Experiment gives Ti2O3 (R-3c) a thermal conductivity of 4.4 W/(m K) (corundum type, 298 K, lattice part). When tistarite (Ti₂O₃) (temperature: 300) is calculated with Boltzmann equation in the hybrid HSE06, the average lattice thermal conductivity at 300 K from the Boltzmann transport equation (HSE06) is 20.49 W/(m K), the lattice contribution to the thermal conductivity at 300 K, minimized over direction (Boltzmann equation, HSE06 hybrid functional) is 18.91 W/(m K), the lattice thermal conductivity anisotropy ratio κ_max/κ_min at 300 K (BTE, HSE06) is 1.25, the phonon ⟨Γ/ω⟩ at 300 K (HSE06, BTE) is 0.95 % and the off-diagonal fraction κOD/κL at 300 K from phonon Boltzmann transport at the HSE06 level is 1.65 %.